Calculated properties

- La6Sb3AsS2 (space group C2/m): r²SCAN+rVV10 hull distance 34 meV per atom, atomisation energy per atom 5.44 eV atom⁻¹, density of states at the Fermi energy 0.37 per eV per atom, unrenormalized Sommerfeld coefficient γ0 10.4 mJ/(mol K²), crystallographic density Dx 6.05 g/cm3, formation energy per atom including spin-orbit coupling -1.866 eV atom⁻¹
- MgYCo4 (space group F-43m): PBEsol+DMFT Sommerfeld coefficient 76.26 mJ/(mol K²)
- Y3Pd2Ga3Ge (space group P-62m): r2SCAN hull distance 107 meV per atom, atomisation energy per atom 4.48 eV atom⁻¹, density of states at the Fermi energy 0.31 per eV per atom, unrenormalized Sommerfeld coefficient γ0 6.48 mJ/(mol K²), crystallographic density Dx 7.01 g/cm3
- AgZn phase: r2SCAN relative formation volume ΔVf/V_elements -2.30 %, heat of formation (ΔH_form) -5.98 kJ/mol, energy above the convex hull of competing phases -0.40 kJ/mol
- Ta5Ru (space group C2/m), under uniaxial strain of -3% in the [010] direction: PBEsol+DMFT Sommerfeld coefficient 10.056 mJ/(mol K²)
- Ca5Cu2Ga (space group I4/mcm): r2SCAN hull distance 6 meV per atom, atomisation energy per atom 2.84 eV atom⁻¹, density of states at the Fermi energy 0.56 per eV per atom, unrenormalized Sommerfeld coefficient γ0 10.64 mJ/(mol K²), crystallographic density Dx 3.01 g/cm3
- La6P3Se2S (space group C2/m): r²SCAN+rVV10 hull distance 3 meV per atom, atomisation energy per atom 5.86 eV atom⁻¹, density of states at the Fermi energy 0.40 per eV per atom, unrenormalized Sommerfeld coefficient γ0 11.2 mJ/(mol K²), crystallographic density Dx 5.63 g/cm3
- ScIn5 (space group Cmmm): r2SCAN hull distance 82 meV per atom, atomisation energy per atom 2.86 eV atom⁻¹, density of states at the Fermi energy 0.52 per eV per atom, unrenormalized Sommerfeld coefficient γ0 7.38 mJ/(mol K²), crystallographic density Dx 7.15 g/cm3
- Na5Ca2SF2 (space group P-3m1): r²SCAN, harmonic, at constant volume molar heat capacity at constant volume at 298 K (harmonic, r²SCAN) 237 J/(mol K)
- ZnInGa5 (space group P4/mmm): r2SCAN hull distance 134 meV per atom, atomisation energy per atom 2.45 eV atom⁻¹, density of states at the Fermi energy 0.36 per eV per atom, unrenormalized Sommerfeld coefficient γ0 6.02 mJ/(mol K²), crystallographic density Dx 6.53 g/cm3
- Mo3Ir (space group Pm-3n), pressure: 5 GPa: PBEsol+DMFT Sommerfeld coefficient 12.304 mJ/(mol K²)
- CsIr2Sb2 (space group I4/mmm): r²SCAN+rVV10 hull distance 11 meV per atom, atomisation energy per atom 4.68 eV atom⁻¹, density of states at the Fermi energy 0.29 per eV per atom, unrenormalized Sommerfeld coefficient γ0 3.35 mJ/(mol K²), crystallographic density Dx 9.26 g/cm3, formation energy per atom including spin-orbit coupling -0.346 eV atom⁻¹